DFT results

With r²SCAN, we obtain for Ba3Ag2Sn4 (C2/m) a states at Fermi level with spin-orbit coupling of 0.60 per eV per atom.